1. copper uranium iodide CuUI6 [C2]: r2SCAN+U+rVV10 magnetic moment per atom 0.00 μ_B/atom
2. titanium indium antimonide Ti8InSb2 [C2/m]: r²SCAN Sb 5s PDOS per atom integrated over occupied states 1.5, band center ε_5s − E_F of occupied Sb states -10.39 eV, Sb 5p PDOS per atom integrated over occupied states 3.8, band center ε_5p − E_F of occupied Sb states -3.77 eV
3. SrMnIn3 [Pm-3m]: LDA volume per atom 24.5 Å³ per atom
4. HfCrN [P4/nmm], (100) surface, 9.3 Å film: LDA (remark: doubtful) density of electronic states g(E) within roughly 0.2 eV on either side of the Fermi level 0.588 states/eV per atom, DOS spin polarization near E_F 6.80 %, highest spin magnetic moment among all atomic sites 1.642 μ_B
5. bismuth scandium oxide BiScO3 [R3c]: r²SCAN calculated minimum direct energy gap 3.69 eV, calculated E_gap with SO coupling 3.14 eV
6. magnesium zinc nitride Mg2ZnN2 [C2/m]: r²SCAN min. optical phonon freq. at Γ (imag. as negative) 107.5 cm-1, lattice thermal conductivity at room temperature, averaged over x, y and z 8.631 W/(m·K), κ_l,avg (300 K, no isotope scattering) 8.875 W/(m·K)
7. Ti-Ta-Fe compound TiTa4Fe5 [P4/mmm]: r2SCAN + spin-orbit coupling μ_orb of Ti (spins ∥ c) -0.008 μ_B
8. C9H14CdN3NaO10 [P-1]: r2SCAN+rVV10 Cd 4d PDOS per atom integrated over occupied states 10, mean energy of the filled cadmium 4d states measured from the valence band edge -5.88 eV, C 2p PDOS per atom integrated over occupied states 2.3, mean energy of the filled carbon 2p states measured from the valence band edge -5.14 eV, O 2p PDOS per atom integrated over occupied states 4.8, mean energy of the filled oxygen 2p states measured from the valence band edge -2.85 eV